Task: estimate the r2SCAN with HSE06 band edges result for P on N's site in Sr2CrN3 (P-1) (site 2i at 0.13 0.35 0.74, in the growth that favours it most).
Answer: formation energy in the 0 charge state with the Fermi level at the valence band maximum 1.47 eV and formation energy in the -1 charge state with the Fermi level at the valence band maximum 2.96 eV

Q: What does r2SCAN+rVV10 with HSE06 band edges give for a Ho-for-Sn substitution in GeSnTe₂ (No. 160) (in the growth that favours it most) (remark: further charges may be stable)?
A: The formation energy in the +1 charge state with the Fermi level at the valence band maximum is 0.96 eV and the formation energy in the 0 charge state with the Fermi level at the valence band maximum is 1.24 eV.

Q: What does r2SCAN with HSE06 band edges give for an Al atom occupying a Zn lattice site (Al_Zn) in ZnSrAsF (#129) (in the growth that favours it most) (remark: further charges may be stable)?
A: The formation energy in the +1 charge state with the Fermi level at the valence band maximum is -0.68 eV and the formation energy in the 0 charge state with the Fermi level at the valence band maximum is 0.81 eV.

Task: estimate the r2SCAN with HSE06 band edges result for a vacancy on the Si sublattice (V_Si) in K2NiF4-type Ca2SiO4 (#139) (in the growth that favours it most).
Answer: formation energy in the +2 charge state with the Fermi level at the valence band maximum 4.27 eV, formation energy in the 0 charge state with the Fermi level at the valence band maximum 5.42 eV, formation energy in the -1 charge state with the Fermi level at the valence band maximum 6.74 eV, formation energy in the -2 charge state with the Fermi level at the valence band maximum 8.72 eV, formation energy in the -3 charge state with the Fermi level at the valence band maximum 9.31 eV and formation energy in the -4 charge state with the Fermi level at the valence band maximum 11.89 eV

Q: What does r2SCAN with HSE06 band edges give for a Ba self-interstitial (Ba_i) in BaZn2P2O8 (#14) (in the growth that favours it most) (remark: further charges may be stable)?
A: The formation energy in the +2 charge state with the Fermi level at the valence band maximum is -4.81 eV.

Task: estimate the r2SCAN with HSE06 band edges result for a Li atom occupying a Cd lattice site (Li_Cd) in zinc-blende CdS (#216) (in the growth that favours it most) (remark: further charges may be stable).
Answer: formation energy in the +1 charge state with the Fermi level at the valence band maximum 0.88 eV and formation energy in the -1 charge state with the Fermi level at the valence band maximum 1.50 eV

Task: estimate the r2SCAN with HSE06 band edges result for Mg on Cu's site in NaCuTiS3 (Pnma) (in the growth that favours it most).
Answer: formation energy in the +1 charge state with the Fermi level at the valence band maximum 0.56 eV and formation energy in the 0 charge state with the Fermi level at the valence band maximum 1.39 eV

Task: estimate the r2SCAN+rVV10 with HSE06 band edges result for a F atom occupying a S lattice site (F_S) in PtP2S6 (#5) (site 4c at 0.24 -0.0 0.76, in the growth that favours it most).
Answer: formation energy in the +1 charge state with the Fermi level at the valence band maximum 0.38 eV, formation energy in the 0 charge state with the Fermi level at the valence band maximum 1.05 eV and formation energy in the -1 charge state with the Fermi level at the valence band maximum 2.75 eV

Q: What does r2SCAN with HSE06 band edges give for an interstitial Pd atom (Pd_i) in GaAs (in the growth that favours it most) (remark: further charges may be stable)?
A: The formation energy in the +3 charge state with the Fermi level at the valence band maximum is 2.69 eV, the formation energy in the +2 charge state with the Fermi level at the valence band maximum is 2.17 eV and the formation energy in the 0 charge state with the Fermi level at the valence band maximum is 2.06 eV.

Task: estimate the r2SCAN with HSE06 band edges result for a vacancy on the Ga sublattice (V_Ga) in Ga4HgP4Se (#160) (site 3a at 0 0 0.59, in the growth that favours it most).
Answer: formation energy in the +3 charge state with the Fermi level at the valence band maximum 1.71 eV, formation energy in the +2 charge state with the Fermi level at the valence band maximum 1.52 eV, formation energy in the +1 charge state with the Fermi level at the valence band maximum 1.70 eV, formation energy in the 0 charge state with the Fermi level at the valence band maximum 1.73 eV, formation energy in the -1 charge state with the Fermi level at the valence band maximum 2.14 eV and formation energy in the -3 charge state with the Fermi level at the valence band maximum 4.31 eV

Task: estimate the r2SCAN with HSE06 band edges result for a Sb atom occupying a Se lattice site (Sb_Se) in RuAsSe (#4) (site 2a at 0.35 0.88 0.88, in the growth that favours it most) (remark: further charges may be stable).
Answer: formation energy in the 0 charge state with the Fermi level at the valence band maximum 1.32 eV and formation energy in the -1 charge state with the Fermi level at the valence band maximum 1.34 eV

Q: What does r2SCAN with HSE06 band edges give for a Zr self-interstitial (Zr_i) in ordered Hf0.75Zr0.25O2 (#1) (in the growth that favours it most) (remark: further charges may be stable)?
A: The formation energy in the +3 charge state with the Fermi level at the valence band maximum is -5.59 eV, the formation energy in the +2 charge state with the Fermi level at the valence band maximum is -1.96 eV, the formation energy in the +1 charge state with the Fermi level at the valence band maximum is 1.74 eV and the formation energy in the 0 charge state with the Fermi level at the valence band maximum is 5.77 eV.

Q: What does r2SCAN with HSE06 band edges give for a vacancy on the Ta sublattice (V_Ta) in TaAlO4 (#12) (in the growth that favours it most)?
A: The formation energy in the +2 charge state with the Fermi level at the valence band maximum is 5.26 eV, the formation energy in the +1 charge state with the Fermi level at the valence band maximum is 6.21 eV, the formation energy in the 0 charge state with the Fermi level at the valence band maximum is 7.50 eV, the formation energy in the -1 charge state with the Fermi level at the valence band maximum is 9.38 eV and the formation energy in the -2 charge state with the Fermi level at the valence band maximum is 12.32 eV.

Task: estimate the r2SCAN with HSE06 band edges result for a vacancy on the S sublattice (V_S) in perovskite HfSrS3 (site 4c at 0.48 0.25 0.59, in the growth that favours it most) (remark: further charges may be stable).
Answer: formation energy in the +2 charge state with the Fermi level at the valence band maximum -2.37 eV, formation energy in the +1 charge state with the Fermi level at the valence band maximum -0.07 eV and formation energy in the 0 charge state with the Fermi level at the valence band maximum 2.25 eV

Task: estimate the r2SCAN+rVV10 with HSE06 band edges result for a vacancy on the Ba sublattice (V_Ba) in PdBaTe (#109) (in the growth that favours it most) (remark: further charges may be stable).
Answer: formation energy in the -2 charge state with the Fermi level at the valence band maximum 2.16 eV

Q: What does r2SCAN with HSE06 band edges give for a Ni atom occupying a Ge lattice site (Ni_Ge) in K2NiF4-type Ca2GeO4 (in the growth that favours it most) (remark: further charges may be stable)?
A: The formation energy in the 0 charge state with the Fermi level at the valence band maximum is 0.18 eV, the formation energy in the -1 charge state with the Fermi level at the valence band maximum is 2.08 eV and the formation energy in the -2 charge state with the Fermi level at the valence band maximum is 4.71 eV.

Task: estimate the r2SCAN with HSE06 band edges result for Al on Ti's site in TiGeO4 (Cmmm) (in the growth that favours it most) (remark: further charges may be stable).
Answer: formation energy in the -1 charge state with the Fermi level at the valence band maximum 1.90 eV

Q: What does r2SCAN with HSE06 band edges give for a Sr atom occupying a Rb lattice site (Sr_Rb) in hexagonal MgRbF3 (#194) (site 2b at 0 0 0.25, in the growth that favours it most) (remark: further charges may be stable)?
A: The formation energy in the +1 charge state with the Fermi level at the valence band maximum is -6.69 eV.

Task: estimate the r2SCAN+rVV10 with HSE06 band edges result for an interstitial H atom (H_i) in In2Ag2TeSe3 (#5) (in the growth that favours it most).
Answer: formation energy in the +1 charge state with the Fermi level at the valence band maximum 0.85 eV, formation energy in the 0 charge state with the Fermi level at the valence band maximum 1.76 eV and formation energy in the -1 charge state with the Fermi level at the valence band maximum 2.80 eV

Task: estimate the r2SCAN with HSE06 band edges result for a Li atom occupying a Zn lattice site (Li_Zn) in Sn2Zn2As3N (#5) (in equilibrium with the phases into which the crystal would decompose).
Answer: formation energy in the 0 charge state with the Fermi level at the valence band maximum 1.47 eV and formation energy in the -1 charge state with the Fermi level at the valence band maximum 1.48 eV

Q: What does r2SCAN with HSE06 band edges give for Ge on As's site in SrGa2As2 (P2/m) (site 2m at 0.45 0 0.25, in the growth that favours it most)?
A: The formation energy in the 0 charge state with the Fermi level at the valence band maximum is 0.44 eV and the formation energy in the -1 charge state with the Fermi level at the valence band maximum is 0.45 eV.

Q: What does r2SCAN with HSE06 band edges give for a Ni atom occupying an In lattice site (Ni_In) in 3R-InAgO2 (in equilibrium with the phases into which the crystal would decompose)?
A: The formation energy in the +1 charge state with the Fermi level at the valence band maximum is -0.06 eV, the formation energy in the 0 charge state with the Fermi level at the valence band maximum is 0.68 eV and the formation energy in the -1 charge state with the Fermi level at the valence band maximum is 1.89 eV.

Task: estimate the r2SCAN+rVV10 with HSE06 band edges result for P on Se's site in InSiSe3 (C2/m) (site 4i at 0.31 0 0.39, in the growth that favours it most) (remark: further charges may be stable).
Answer: formation energy in the +1 charge state with the Fermi level at the valence band maximum 0.87 eV and formation energy in the -1 charge state with the Fermi level at the valence band maximum 1.08 eV

Task: estimate the r2SCAN+rVV10 with HSE06 band edges result for Cd on Zn's site in CdZn3Te4 (P-43m) (in the growth that favours it most).
Answer: formation energy in the 0 charge state with the Fermi level at the valence band maximum 0.02 eV

Task: estimate the r2SCAN+rVV10 with HSE06 band edges result for an interstitial N atom (N_i) in 2H-WSe2 (in the growth that favours it most).
Answer: formation energy in the +1 charge state with the Fermi level at the valence band maximum 3.26 eV, formation energy in the 0 charge state with the Fermi level at the valence band maximum 3.36 eV and formation energy in the -1 charge state with the Fermi level at the valence band maximum 4.01 eV

Task: estimate the r2SCAN+rVV10 with HSE06 band edges result for a Cr atom occupying an In lattice site (Cr_In) in In2Ba3P4 (#15) (in the growth that favours it most).
Answer: formation energy in the -3 charge state with the Fermi level at the valence band maximum 5.41 eV

Q: What does r2SCAN with HSE06 band edges give for a Sr atom occupying a Ba lattice site (Sr_Ba) in Ba2Si (#62) (site 4c at 0.15 0.25 0.58, in the growth that favours it most)?
A: The formation energy in the 0 charge state with the Fermi level at the valence band maximum is -0.04 eV.

Q: What does r2SCAN+rVV10 with HSE06 band edges give for Pr on Cd's site in CdInSbTe (R3m) (in the growth that favours it most)?
A: The formation energy in the +1 charge state with the Fermi level at the valence band maximum is 1.09 eV and the formation energy in the 0 charge state with the Fermi level at the valence band maximum is 1.91 eV.

Task: estimate the r2SCAN with HSE06 band edges result for a Ho atom occupying an Al lattice site (Ho_Al) in Al4C2SeS (#82) (in the growth that favours it most).
Answer: formation energy in the +2 charge state with the Fermi level at the valence band maximum 1.99 eV, formation energy in the +1 charge state with the Fermi level at the valence band maximum 2.17 eV and formation energy in the 0 charge state with the Fermi level at the valence band maximum 3.01 eV

Q: What does r2SCAN with HSE06 band edges give for a Zr atom occupying an Ac lattice site (Zr_Ac) in WAcTmO6 (#149) (in the growth that favours it most) (remark: further charges may be stable)?
A: The formation energy in the +1 charge state with the Fermi level at the valence band maximum is -0.84 eV and the formation energy in the 0 charge state with the Fermi level at the valence band maximum is 2.83 eV.

Q: What does r2SCAN with HSE06 band edges give for a Cl atom occupying an O lattice site (Cl_O) in ordered Sr0.2Ca0.8O (#12) (site 2c at 0 0 0.5, in the growth that favours it most) (remark: further charges may be stable)?
A: The formation energy in the +1 charge state with the Fermi level at the valence band maximum is -2.17 eV and the formation energy in the 0 charge state with the Fermi level at the valence band maximum is 2.97 eV.

Q: What does r2SCAN with HSE06 band edges give for a F atom occupying a S lattice site (F_S) in sinnerite (Cu6As4S9) (site 1a at 0.25 0.49 1.01, in the growth that favours it most) (remark: further charges may be stable)?
A: The formation energy in the +1 charge state with the Fermi level at the valence band maximum is 2.07 eV, the formation energy in the 0 charge state with the Fermi level at the valence band maximum is 1.50 eV and the formation energy in the -1 charge state with the Fermi level at the valence band maximum is 1.80 eV.